hexagonal InTaS<sub>2</sub> in P-6m2 was studied in r2SCAN, where its absorption of a small sphere in water (400 to 700 nm) equals 18 μm²/μm³ and its absorption of a small sphere in water (700 to 1350 nm) equals 9.4 μm²/μm³.

MgAuZn in P63/mmc was studied in r2SCAN, where its absorption of a small sphere in water (400 to 700 nm) equals 17 μm²/μm³ and its absorption of a small sphere in water (700 to 1350 nm) equals 1.7 μm²/μm³.

hexagonal Ti<sub>4</sub>GaGeN<sub>2</sub> in P-6m2 was studied in r2SCAN, where its absorption of a small sphere in water (400 to 700 nm) equals 15 μm²/μm³ and its absorption of a small sphere in water (700 to 1350 nm) equals 5.9 μm²/μm³.

Within r2SCAN, tetragonal Mg<sub>5</sub>AgIn<sub>4</sub> in P4/mmm is found to have an absorption of a small sphere in water (400 to 700 nm) of 6.9 μm²/μm³ and an absorption of a small sphere in water (700 to 1350 nm) of 1.5 μm²/μm³.

Within r2SCAN, Au2GeBi in Pmmn is found to have an absorption of a small sphere in water (400 to 700 nm) of 15 μm²/μm³ and an absorption of a small sphere in water (700 to 1350 nm) of 3.2 μm²/μm³.

hexagonal Ta<sub>2</sub>Mn<sub>3</sub>Ge in P6<sub>3</sub>/mmc was studied in r2SCAN, where its absorption of a small sphere in water (400 to 700 nm) equals 12 μm²/μm³ and its absorption of a small sphere in water (700 to 1350 nm) equals 3.9 μm²/μm³.

rhombohedral Co<sub>3</sub>Ga<sub>3</sub>Ge in R-3m was studied in r2SCAN, where its absorption of a small sphere in water (400 to 700 nm) equals 22 μm²/μm³ and its absorption of a small sphere in water (700 to 1350 nm) equals 7.5 μm²/μm³.

rhombohedral AcCu<sub>2</sub>Al in R-3m was studied in r2SCAN, where its absorption of a small sphere in water (400 to 700 nm) equals 24 μm²/μm³ and its absorption of a small sphere in water (700 to 1350 nm) equals 4.9 μm²/μm³.

Within r2SCAN, Sc4RhCu3 in Pmmm is found to have an absorption of a small sphere in water (400 to 700 nm) of 25 μm²/μm³ and an absorption of a small sphere in water (700 to 1350 nm) of 8.2 μm²/μm³.

hexagonal LaIr<sub>3</sub>Si<sub>2</sub> in P6/mmm was studied in r2SCAN, where its absorption of a small sphere in water (400 to 700 nm) equals 20 μm²/μm³ and its absorption of a small sphere in water (700 to 1350 nm) equals 2.8 μm²/μm³.

Within r2SCAN, ScNbFe2 in Fm-3m is found to have an absorption of a small sphere in water (400 to 700 nm) of 11 μm²/μm³ and an absorption of a small sphere in water (700 to 1350 nm) of 3.9 μm²/μm³.

Within r2SCAN, orthorhombic CaAg<sub>5</sub>Zn<sub>2</sub> in Immm is found to have an absorption of a small sphere in water (400 to 700 nm) of 27 μm²/μm³ and an absorption of a small sphere in water (700 to 1350 nm) of 2.1 μm²/μm³.

monoclinic Hf<sub>2</sub>NiSi<sub>2</sub> in C2/m was studied in r2SCAN, where its absorption of a small sphere in water (400 to 700 nm) equals 13 μm²/μm³ and its absorption of a small sphere in water (700 to 1350 nm) equals 5.3 μm²/μm³.

Within r2SCAN+rVV10, K3Ag2PdCl9 in P-3m1 is found to have an absorption of a small sphere in water (400 to 700 nm) of 35 μm²/μm³ and an absorption of a small sphere in water (700 to 1350 nm) of 20 μm²/μm³.

orthorhombic Rh<sub>4</sub>Cu<sub>2</sub>B<sub>3</sub> in Amm2 was studied in r2SCAN, where its absorption of a small sphere in water (400 to 700 nm) equals 16 μm²/μm³ and its absorption of a small sphere in water (700 to 1350 nm) equals 5.9 μm²/μm³.

Within r2SCAN, SrMg2Ge2 in I4/mmm is found to have an absorption of a small sphere in water (400 to 700 nm) of 12 μm²/μm³ and an absorption of a small sphere in water (700 to 1350 nm) of 2.9 μm²/μm³.

tetragonal LaRuAsN in P4/nmm was studied in r2SCAN, where its absorption of a small sphere in water (400 to 700 nm) equals 9.1 μm²/μm³ and its absorption of a small sphere in water (700 to 1350 nm) equals 3.1 μm²/μm³.

hexagonal Ta<sub>5</sub>Al<sub>3</sub>C in P6<sub>3</sub>/mcm was studied in r2SCAN, where its absorption of a small sphere in water (400 to 700 nm) equals 13 μm²/μm³ and its absorption of a small sphere in water (700 to 1350 nm) equals 4.6 μm²/μm³.

Within r2SCAN, tetragonal La<sub>5</sub>Pt<sub>4</sub>AuAl<sub>15</sub> in I4mm is found to have an absorption of a small sphere in water (400 to 700 nm) of 17 μm²/μm³ and an absorption of a small sphere in water (700 to 1350 nm) of 5.2 μm²/μm³.

Within r2SCAN, triclinic Ni<sub>5</sub>Cu<sub>3</sub>Zn<sub>3</sub> in P1 is found to have an absorption of a small sphere in water (400 to 700 nm) of 19 μm²/μm³ and an absorption of a small sphere in water (700 to 1350 nm) of 4.9 μm²/μm³.

tetragonal VNi<sub>9</sub>Zn<sub>2</sub> in P4/mmm was studied in r2SCAN, where its absorption of a small sphere in water (400 to 700 nm) equals 12 μm²/μm³ and its absorption of a small sphere in water (700 to 1350 nm) equals 2.3 μm²/μm³.

orthorhombic SrMg<sub>5</sub>Si<sub>3</sub> in Cmcm was studied in r2SCAN, where its absorption of a small sphere in water (400 to 700 nm) equals 7.5 μm²/μm³ and its absorption of a small sphere in water (700 to 1350 nm) equals 1.1 μm²/μm³.

tetragonal CaLa<sub>2</sub>BiN in P4/mmm was studied in r2SCAN+rVV10, where its absorption of a small sphere in water (400 to 700 nm) equals 13 μm²/μm³ and its absorption of a small sphere in water (700 to 1350 nm) equals 17 μm²/μm³.

Within r2SCAN, cubic NiRh<sub>5</sub>Se<sub>8</sub> in F-43m is found to have an absorption of a small sphere in water (400 to 700 nm) of 16 μm²/μm³ and an absorption of a small sphere in water (700 to 1350 nm) of 6.8 μm²/μm³.

Within r2SCAN, Ta6SnSb in Pm-3 is found to have an absorption of a small sphere in water (400 to 700 nm) of 11 μm²/μm³ and an absorption of a small sphere in water (700 to 1350 nm) of 4.2 μm²/μm³.

Y2Co3Ge in P63/mmc was studied in r2SCAN, where its absorption of a small sphere in water (400 to 700 nm) equals 14 μm²/μm³ and its absorption of a small sphere in water (700 to 1350 nm) equals 3.8 μm²/μm³.

hexagonal Ac<sub>2</sub>Rh<sub>2</sub>I in P-6m2 was studied in r2SCAN+rVV10, where its absorption of a small sphere in water (400 to 700 nm) equals 15 μm²/μm³ and its absorption of a small sphere in water (700 to 1350 nm) equals 3.6 μm²/μm³.

Within r2SCAN, monoclinic La<sub>3</sub>Au<sub>4</sub>Ge<sub>4</sub> in C2/m is found to have an absorption of a small sphere in water (400 to 700 nm) of 15 μm²/μm³ and an absorption of a small sphere in water (700 to 1350 nm) of 6.0 μm²/μm³.

tetragonal Ni<sub>5</sub>Cu in P4/mmm was studied in r2SCAN, where its absorption of a small sphere in water (400 to 700 nm) equals 15 μm²/μm³ and its absorption of a small sphere in water (700 to 1350 nm) equals 3.5 μm²/μm³.

tetragonal MgIn in I4<sub>1</sub>/amd was studied in r2SCAN, where its absorption of a small sphere in water (400 to 700 nm) equals 4.8 μm²/μm³ and its absorption of a small sphere in water (700 to 1350 nm) equals 2.0 μm²/μm³.

rhombohedral Ca<sub>3</sub>ScAl<sub>8</sub> in R3m was studied in r2SCAN, where its absorption of a small sphere in water (400 to 700 nm) equals 15 μm²/μm³ and its absorption of a small sphere in water (700 to 1350 nm) equals 6.3 μm²/μm³.

ScTaFe2 in Fm-3m was studied in r2SCAN, where its absorption of a small sphere in water (400 to 700 nm) equals 9.1 μm²/μm³ and its absorption of a small sphere in water (700 to 1350 nm) equals 4.5 μm²/μm³.